* calcium cadmium telluride Ca4CdTe5 (I4/mmm, tetragonal): r²SCAN min. optical phonon freq. at Γ (imag. as negative) -35.56 cm-1
* copper gallium thallium sulfide Cu2GaTlS4 (I-42m, tetragonal): GGA-PBEsol min. optical phonon freq. at Γ (imag. as negative) 60.03 cm-1